According to fully quasi-harmonic phonons in HSE06 (with r²SCAN's k-mesh correction), B2 IrSc has a mean linear thermal expansion at 300 K in the full quasi-harmonic approximation by HSE06 of 7.2 10⁻⁶/K.